Simulation summary

We ran DFT (r2SCAN) on Al2CS (space group I-42d) (for T = 600 K) and found that its a-axis κph within one 100 nm crystallite is 17 W/mK, its intragrain lattice thermal conductivity along b for a grain size of 100 nm is 17 W/mK and its κL along c in a single 100 nm grain is 16 W/mK. We ran r2SCAN+rVV10 on TlSe-type TlInTe2 (for T = 300 K) and found that its a-axis κph within one 100 nm crystallite is 0.25 W/mK, its intragrain lattice thermal conductivity along b for a grain size of 100 nm is 0.25 W/mK and its κL along c in a single 100 nm grain is 0.91 W/mK.